{"formula": "monoclinic Ba₂CdGa₂O₆", "sg": "C2/m", "xc": "PBEsol+D3(BJ)", "conventional cell volume (Z = 2) [Å³]": 339.6}